Calculated properties

- α-cesium lead bromide: PET-OMat-S (machine-learned potential) unit-cell volume 216.7 Å³, number of atoms in the cell 5
- cubic B₃Ca₄LiN₆ (Im3̄m): DFT (r2SCAN) unit-cell volume 355.6 Å³, number of atoms in the cell 28